DFT results

Tl2TeO3 [C2] was studied in r2SCAN, averaged at 300 K, where its average hole effective mass equals 3.02 m₀.
Within a calculation of effective masses (r2SCAN on HSE06's structure, without spin-orbit coupling), BeCN2 [Cm] is found to have an average hole effective mass of 1.00 m₀, a m*<sub>DOS</sub>,e of 3.93 m₀, a minimum directional electron effective mass of 0.63 m₀, a splitting between the lowest and next conduction bands at the conduction band minimum of 4.19 eV, a DOS effective mass m<sub>d</sub>* for holes of 4.17 m₀ and a hole effective mass in the lightest direction of 0.41 m₀.
Within r2SCAN+rVV10, averaged at 300 K, AgIn3Se5 [C222] is found to have an average hole effective mass of 1.08 m₀.
Within r2SCAN, averaged at 300 K, BiLiOI<sub>2</sub> [P4/nmm, tetragonal] is found to have an average hole effective mass of 1.04 m₀.